DFT results

PBEsol+SOC predicts that Fe8B3C (space group P422) (remark: another spin order may be lower) has a net moment of 13.33 μB/formula unit.
r2SCAN+U gives K2CoTiO4 (space group C2/m) a net moment of 0.00 μB/formula unit.
r2SCAN predicts that RbTlO2 (space group R-3m) has a net moment of 0.00 μB/formula unit.
SCAN gives Heusler MnCo2Ge a net moment of 5.02 μB/formula unit.
r2SCAN+rVV10 gives ThZr3Te (space group I4/mmm) a net moment of 0.00 μB/formula unit.
PBE gives Fe4CoNi (space group Pm) (remark: another spin order may be lower) a net moment of 12.40 μB/formula unit.
r2SCAN gives UGeS (space group I4/mmm) (remark: another spin order may be lower) a net moment of 2.35 μB/formula unit.
WC gives Y3MoO6 (space group R-3) (remark: other calculations of this phase find no net moment) a net moment of 3.0 μB/formula unit.
r2SCAN predicts that V2RuC (space group P63/mmc) has a net moment of 0.00 μB/formula unit.
r2SCAN gives CaPdBi (space group Pnma) a net moment of 0.00 μB/formula unit.
HSE06 predicts that CoPt8 (space group I4/mmm) has a net moment of 5.13 μB/formula unit.
r2SCAN predicts that Tb3InC (space group Pm-3m) (remark: 4f moments left out) has a net moment of 0.00 μB/formula unit.
r2SCAN+rVV10 gives LiNiSb (space group F-43m) a net moment of 0.00 μB/formula unit.
r2SCAN predicts that AgMn2BS4 (space group Pmn21) has a net moment of 0.00 μB/formula unit.
r2SCAN+U predicts that Pb2MgNpO6 (space group C2/m) has a net moment of 0.00 μB/formula unit.
r2SCAN+U+rVV10 gives MnGe5Cl12 (space group C2/m) a net moment of 5.00 μB/formula unit.